Calculated properties

Calculations on LaZnAl [C2/m] with DFT (PBEsol) (remark: doubtful) yield a Drude plasma energy (mean over directions) of 3.430 eV.